Calculated properties

| Compound | Space group | Functional | Unit cell volume (Z = 2) [Å³] |
|---|---|---|---|
| Ni2CuSn | P63/mmc | r²SCAN | 110.6 |